Formula & Symmetry & System & Theory & Remark & Result \\
\hline
Ra$_{4}$AmO$_{5}$ & I4 & - & r2SCAN & - & Ra 6d PDOS at E$_{F}$ (states/eV/Ra atom) 0.027; Am 6d PDOS at E$_{F}$ (states/eV/Am atom) 0.017; Am 5f PDOS at E$_{F}$ (states/eV/Am atom) 1.22; O 2p PDOS at E$_{F}$ (states/eV/O atom) 0.011 \\
MgRu2OsGeSi3 & P-1 & - & r2SCAN & - & shear modulus G 113 GPa; elastic modulus (E) 282 GPa \\
MnFe$_{3}$Ni$_{2}$ & C2/m & - & PBEsol+DMFT & - & largest persistent d-electron local moment in the paramagnet 1.521 Bohr magnetons; largest equal-time local magnetic moment of any d shell 2.526 Bohr magnetons; mass enhancement factor 2.962 \\
MgTiSiO$_{5}$ & Cc & calculated at 600 K & r2SCAN & - & median mean free path of heat-carrying phonons 5.3 nm; median group velocity v$_{g}$ of the heat carriers 3.8 km s⁻¹; median phonon scattering time for heat-carrying modes 1.2 ps \\
MoO$_{3}$(100) grown on Al$_{2}$TiO$_{5}$(010) & - & - & r²SCAN+rVV10 with HSE06 band edges & - & valence band discontinuity ΔE$_{v}$ (positive if higher in MoO$_{3}$) -0.53 eV; conduction band discontinuity ΔE$_{c}$ (positive if higher in MoO$_{3}$) -2.05 eV \\
Mg$_{0.25}$Pd$_{0.75}$F$_{2}$ & P4$_{2}$/mnm & random solid solution & r2SCAN & - & site-averaged size of the atomic-sphere spin moment on palladium 1.36 Bohr magnetons; site-averaged size of the atomic-sphere spin moment on fluorine 0.06 Bohr magnetons \\
MoS$_{2}$ & P6$_{3}$/mmc & H interstitial & r²SCAN+rVV10 with HSE06 band edges & The perfect crystal gains by a distortion that a defect or a carrier set off in another calculation, so it is probably unstable at 0 K, and these numbers are for the undistorted form & zero-phonon energy for hole capture at a centre of charge 0 1.27 eV; structural relaxation energy after a defect of charge 0 captures a hole 0.73 eV; PL peak position for radiative hole capture by the 0 charge state 0.54 eV; spectral width of the emission at T = 300 K (h⁺ capture, initial q = 0) 0.49 eV \\
Ta$_{2}$O$_{5}$ & C2 & - & r2SCAN & - & linear strain along a (%) per 1% increase in volume 0.68; percent change in lattice parameter b per 1% change in volume 0.50; percentage change in lattice constant c for a volume change of 1% 0.20 \\